Computed values

When MgRhCuGa (space group F$\bar{4}$3m) is calculated with r²SCAN, the calculated bandgap is 0.00 eV.
We ran rVV10 on CaB$_{2}$Te$_{4}$ (space group I4/m) and found that its calculated bandgap is 0.48 eV.
When Zr$_{2}$Te$_{3}$ (space group P2$_{1}$/m) is calculated with HSE06, the calculated bandgap is 0.00 eV.
We ran HSE06 on IrP$_{2}$ (space group P2$_{1}$/c) and found that its calculated bandgap is 1.17 eV. When it is measured, the optical gap is 1.1 eV (300 K, direct).
When Hf5In (space group Cmmm) is calculated with PBEsol, the calculated bandgap is 0.00 eV.
We ran HSE06 on SrAs (space group Immm) and found that its calculated bandgap is 0.39 eV.
When CsRbAgP (space group P21/m) is calculated with rSCAN, the calculated bandgap is 1.31 eV.
When Ca2YMn3O9 (space group Pnma) is calculated with HSE06, the calculated bandgap is 0.00 eV.
When LuHAt2 (space group P63/mmc) (at 1 GPa) is calculated with HSE06+D3, the calculated bandgap is 3.19 eV.
When Na$_{3}$FeIn$_{2}$O$_{6}$ (space group C2/m) is calculated with HSE06, the calculated bandgap is 3.59 eV.
We ran PBEsol-1/2 on orthorhombic HoCoO$_{3}$ (geometry optimized at the r²SCAN+U level) (remark: 4f levels left out) and found that its calculated bandgap is 0.33 eV.
When CsCd$_{4}$P$_{2}$As (space group P4/mmm) (at the lattice parameters of CsMg$_{4}$P$_{2}$As) is calculated with PBEsol, the calculated bandgap is 0.41 eV.
We ran SCAN+rVV10 on Ca$_{3}$BBiO$_{3}$ (space group P6$_{3}$/mmc) and found that its calculated bandgap is 2.28 eV.
When Ba$_{2}$SrZn$_{3}$F$_{12}$ (space group R$\bar{3}$m) is calculated with HSE06, the calculated bandgap is 7.00 eV.
We ran LDA on Ga2B2As3Sb (space group P3m1) (+2% biaxial strain in the (10-10) plane) and found that its calculated bandgap is 0.00 eV.
We ran HSE06 on Ti2N2O (space group P-3m1) and found that its calculated bandgap is 1.12 eV.
We ran HSE06 on KNbO$_{3}$ (space group Pm$\bar{3}$m) and found that its calculated bandgap is 2.84 eV.
When an isolated sheet of Ge$_{8}$S$_{3}$Se$_{3}$Te$_{2}$ (space group Cm) (1 monolayer) is calculated with HISS, the calculated bandgap is 1.74 eV.
We ran HSE06 on Na$_{2}$Cd$_{2}$OsO$_{6}$ (space group C2/m) and found that its calculated bandgap is 1.17 eV.
When BaPtSeO6 (space group P312) is calculated with HSE06, the calculated bandgap is 3.86 eV.
When LiH$_{3}$As$_{2}$O$_{7}$ (space group C2/m) is calculated with HSE06, the calculated bandgap is 5.72 eV.
We ran HSE12 on stannite Cu$_{2}$HgSnSe$_{4}$ and found that its calculated bandgap is 0.60 eV. In experiments on it, the band gap is 0.17 eV (stannite, 300 K, direct).
We ran r²SCAN on Hf16AgC12S8 (space group P2/m) and found that its calculated bandgap is 0.00 eV.
When Cs$_{3}$Rb$_{3}$AlF$_{8}$ (space group R$\bar{3}$m) is calculated with r²SCAN, the calculated bandgap is 0.00 eV.